{"compound": "rhombohedral Mo2Si3C5", "space_group": "R3m", "method": "HISS", "cell volume (hexagonal axes) [Å³]": 330.4, "number of formula units Z": 3, "volume per atom [Å³]": 11.01}
{"compound": "rhombohedral Sc6Zn7", "space_group": "R-3m", "method": "PBEsol", "unit cell volume (hexagonal axes, Z = 3) [Å³]": 687.0}
{"compound": "trigonal CsNaPH", "space_group": "P3m1", "method": "PBEsol", "conventional cell volume [Å³]": 105.2, "number of atoms in the cell": 4, "volume per atom [Å³]": 26.29}
{"compound": "K4NO4(NO3)", "space_group": "Cm", "method": "r2SCAN", "cell volume (Z = 2) [Å³]": 401.2}
{"compound": "CdN6", "space_group": "C2", "method": "r2SCAN", "remark": "doubtful: two programs disagree under PBEsol", "volume of the conventional unit cell [Å³]": 400.8, "number of atoms in the cell": 28}
{"compound": "rhombohedral NaHg4As3", "space_group": "R-3m", "method": "r2SCAN", "unit cell volume (hexagonal axes) [Å³]": 625.2, "number of formula units Z": 3, "volume per atom [Å³]": 26.05}
{"compound": "Sr3Pd3Ga2Sn", "space_group": "Imm2", "method": "SevenNet-l3i5 (machine-learned potential)", "unit cell volume (Z = 4) [Å³]": 851.8}
{"compound": "cubic diruthenium phosphide (Ru2P)", "space_group": "Fm-3m", "method": "PBEsol", "unit cell volume [Å³]": 165.4, "number of formula units Z": 4}
{"compound": "orthorhombic B2Al2N3As", "space_group": "Pmm2", "method": "optB88-vdW", "volume of the conventional unit cell (8 atoms) [Å³]": 82.63}
{"compound": "InOH", "space_group": "Fddd", "method": "r²SCAN+D3(BJ)-ATM", "volume of the conventional unit cell [Å³]": 567.1, "number of atoms in the cell": 48}
{"compound": "Dy3YSe6", "space_group": "R3", "method": "r2SCAN", "volume of the conventional unit cell (hexagonal axes, Z = 3) [Å³]": 861.0}
{"compound": "LuNi2Ge2", "space_group": "Fmmm", "method": "PBEsol", "unit cell volume (Z = 4) [Å³]": 303.8}